DFT results

PBE+D3(BJ) predicts that As2Se3 (arsenic(III) selenide) in R-3m has a volume of the conventional unit cell (hexagonal axes, Z = 3) of 335.8 Å³.

PET-OMAD-S (machine-learned potential) gives Mg10N4S3Se in P1 a volume of the conventional unit cell of 271.2 Å³ and a number of formula units Z of 1.

DFT-HSE06 gives AcOBr in P4/nmm a volume of the conventional unit cell (Z = 2) of 140.7 Å³.

DFT-PBE gives Pt (platinum) in Fm-3m a volume of the conventional unit cell (4 atoms) of 62.59 Å³.

PET-OMat-S+D3(BJ) (machine-learned potential) gives OSb2Sr4 in I4mm a volume of the conventional unit cell of 419.5 Å³, a number of formula units Z of 2 and a volume per atom of 29.97 Å³.

r²SCAN+rVV10 gives HSbZr in P4/nmm a volume of the conventional unit cell of 94.44 Å³ and a number of formula units Z of 2.

PET-OMAD-S (machine-learned potential) gives P4Sr3 in Fdd2 a volume of the conventional unit cell (56 atoms) of 1403 Å³.

DFT-HSE06 gives CaLaFe4Pb4 in P4/mmm a volume of the conventional unit cell of 245.3 Å³ and a number of atoms in the cell of 10.

DFT-r2SCAN predicts that cubic perovskite cesium trifluorostannate has a volume of the conventional unit cell (5 atoms) of 106.1 Å³.

DFT-r2SCAN gives Mg2Pb2SeTe3 in P-4m2 a volume of the conventional unit cell of 308.3 Å³, a number of formula units Z of 1 and a volume per atom of 38.54 Å³.

DFT-r2SCAN predicts that MnPd5 in C2/m (remark: not the ground state) has a volume of the conventional unit cell (12 atoms) of 179.2 Å³.

MACE-MPA-0 (machine-learned potential) gives AsBiCs3K2Rb in P3m1 a volume of the conventional unit cell (Z = 1) of 392.0 Å³.

DFT (LDA) gives K3AuI2 in I4/mmm a volume of the conventional unit cell (Z = 2) of 450.5 Å³.

PET-OMAD-S (machine-learned potential) gives Mo3N2W in Pmm2 a volume of the conventional unit cell (12 atoms) of 142.4 Å³.

r²SCAN+D3(BJ) predicts that RbIrS2 in P-3m1 has a volume of the conventional unit cell (Z = 1) of 84.41 Å³ and a volume per atom of 21.10 Å³.

DFT-r2SCAN predicts that SrGe2 (strontium digermanide) in R-3m has a volume of the conventional unit cell (hexagonal axes) of 239.2 Å³, a number of formula units Z of 3 and a volume per atom of 26.58 Å³.